According to PET-OMat-S+D3(BJ) (machine-learned potential), tetragonal zircon BVO has a volume of the unit cell of 349.5 Å³ and a number of formula units Z of 4.

According to DFT-r2SCAN, monoclinic LaRhTiO6 (#5) has a volume of the unit cell (Z = 4) of 465.1 Å³.

According to DFT-r2SCAN, monoclinic Hf2Zr7Rh2 (#12) has a unit cell volume of 473.7 Å³ and a number of formula units Z of 2.

At the r2SCAN+rVV10 level, trigonal Cd2AsBr (#156) shows a cell volume V (4 atoms) of 122.5 Å³.